Calculated properties

Within r²SCAN, Ce2N6NdTb3 (#12) is found to have a formation energy relative to the convex hull of 10 meV atom⁻¹, a N(EF) of 0.34 per eV per atom, an unenhanced Sommerfeld coefficient γ of 9.6 mJ/(mol K²), a ρ_calc of 8.67 g/cm^3 and a net magnetic moment excluding the Nd and Tb 4f moments of 0.00 μB per formula unit.
Within r2SCAN+rVV10, BaSb2Zn (#62) is found to have a formation energy relative to the convex hull of 0.0 meV atom⁻¹, an atomization energy per atom of 3.13 eV atom⁻¹, a N(EF) of 0.07 per eV per atom, an unenhanced Sommerfeld coefficient γ of 0.68 mJ/(mol K²), a ρ_calc of 6.17 g/cm^3 and an E_form (SOC) of -0.758 eV atom⁻¹. Measurements on BaSb2Zn (SrZnBi2 type, I4/mmm) find a density of 6.12 g/cm³ (single crystal, X-ray density, X-ray diffraction).
Ba4BiSn (#141) was studied in r²SCAN, where its formation energy relative to the convex hull equals 31 meV atom⁻¹, its atomization energy per atom equals 3.14 eV atom⁻¹, its N(EF) equals 0.32 per eV per atom, its unenhanced Sommerfeld coefficient γ equals 4.62 mJ/(mol K²), its ρ_calc equals 4.91 g/cm^3 and its E_form (SOC) equals -0.855 eV atom⁻¹.
Ge3Rh2RuSc3 (#38) was studied in r²SCAN, where its formation energy relative to the convex hull equals 3 meV atom⁻¹, its atomization energy per atom equals 5.53 eV atom⁻¹, its N(EF) equals 0.36 per eV per atom, its unenhanced Sommerfeld coefficient γ equals 7.74 mJ/(mol K²) and its ρ_calc equals 7.45 g/cm^3.
Within r²SCAN, B2Nb2V (#127) is found to have a formation energy relative to the convex hull of 0.0 meV atom⁻¹, an atomization energy per atom of 6.76 eV atom⁻¹, a N(EF) of 0.32 per eV per atom, an unenhanced Sommerfeld coefficient γ of 3.75 mJ/(mol K²) and a ρ_calc of 7.30 g/cm^3.
perovskite O3PbRu (#62) was studied in r²SCAN, where its formation energy relative to the convex hull equals 103 meV atom⁻¹, its atomization energy per atom equals 4.66 eV atom⁻¹, its N(EF) equals 0.27 per eV per atom, its unenhanced Sommerfeld coefficient γ equals 3.25 mJ/(mol K²), its ρ_calc equals 9.56 g/cm^3 and its E_form (SOC) equals -1.064 eV atom⁻¹.
Within r²SCAN, TiZn7 (#225) is found to have a formation energy relative to the convex hull of 71 meV atom⁻¹, an atomization energy per atom of 1.93 eV atom⁻¹, a N(EF) of 0.55 per eV per atom, an unenhanced Sommerfeld coefficient γ of 10.40 mJ/(mol K²) and a ρ_calc of 7.17 g/cm^3.
Ac3CuMn2O9 (P-3m1) was studied in r2SCAN+U, where its formation energy relative to the convex hull equals 3 meV atom⁻¹, its N(EF) equals 0.06 per eV per atom, its unenhanced Sommerfeld coefficient γ equals 2.1 mJ/(mol K²), its ρ_calc equals 9.02 g/cm^3 and its E_form (SOC) equals -2.806 eV atom⁻¹.
Ag3PdY4 (#123) was studied in r²SCAN, where its formation energy relative to the convex hull equals 11 meV atom⁻¹, its atomization energy per atom equals 4.11 eV atom⁻¹, its N(EF) equals 0.62 per eV per atom, its unenhanced Sommerfeld coefficient γ equals 11.60 mJ/(mol K²) and its ρ_calc equals 7.03 g/cm^3.
Ba2O13Zr6 (#12) was studied in r²SCAN, where its formation energy relative to the convex hull equals 128 meV atom⁻¹, its atomization energy per atom equals 7.04 eV atom⁻¹, its N(EF) equals 0.08 per eV per atom, its unenhanced Sommerfeld coefficient γ equals 3.8 mJ/(mol K²) and its ρ_calc equals 5.34 g/cm^3.
Within r²SCAN, Ca6NP2S (#14) is found to have a formation energy relative to the convex hull of 91 meV atom⁻¹, an atomization energy per atom of 4.06 eV atom⁻¹, a N(EF) of 0.16 per eV per atom, an unenhanced Sommerfeld coefficient γ of 3.7 mJ/(mol K²) and a ρ_calc of 2.46 g/cm^3.
Within r²SCAN, ZrCo2 (P63/mmc) is found to have a formation energy relative to the convex hull of 46 meV atom⁻¹, an atomization energy per atom of 5.25 eV atom⁻¹, a N(EF) of 0.92 per eV per atom, an unenhanced Sommerfeld coefficient γ of 6.51 mJ/(mol K²) and a ρ_calc of 8.28 g/cm^3. As measured, ZrCo2 (Fd-3m) has a density of 8.46 g/cm³.
Within r²SCAN, Ir5TiV4 (#51) is found to have a formation energy relative to the convex hull of 50 meV atom⁻¹, an atomization energy per atom of 6.53 eV atom⁻¹, a N(EF) of 0.52 per eV per atom, an unenhanced Sommerfeld coefficient γ of 12.3 mJ/(mol K²), a ρ_calc of 14.46 g/cm^3 and an E_form (SOC) of -0.629 eV atom⁻¹.
Ru5V6W (#65) was studied in r²SCAN, where its formation energy relative to the convex hull equals 20 meV atom⁻¹, its atomization energy per atom equals 5.92 eV atom⁻¹, its N(EF) equals 0.90 per eV per atom, its unenhanced Sommerfeld coefficient γ equals 25.6 mJ/(mol K²), its ρ_calc equals 10.15 g/cm^3 and its E_form (SOC) equals -0.291 eV atom⁻¹.
Bi4Pd3Sr3 (#220) was studied in r2SCAN+rVV10, where its formation energy relative to the convex hull equals 87 meV atom⁻¹, its atomization energy per atom equals 3.62 eV atom⁻¹, its N(EF) equals 0.72 per eV per atom, its unenhanced Sommerfeld coefficient γ equals 16.9 mJ/(mol K²), its ρ_calc equals 8.61 g/cm^3 and its E_form (SOC) equals -0.695 eV atom⁻¹.
Within r²SCAN, ordered CaPt2In0.5Al1.5 (#115) is found to have a formation energy relative to the convex hull of 51 meV atom⁻¹, an atomization energy per atom of 5.01 eV atom⁻¹, a N(EF) of 0.42 per eV per atom, an unenhanced Sommerfeld coefficient γ of 5.00 mJ/(mol K²), a ρ_calc of 8.96 g/cm^3 and an E_form (SOC) of -0.982 eV atom⁻¹.